Simulation summary

## Ni2 Si1 (No. 129)
DFT (r2SCAN) results
Vzz at the Si nucleus: -2.34 ×10²¹ V/m²
Si-site field-gradient asymmetry parameter: 0.00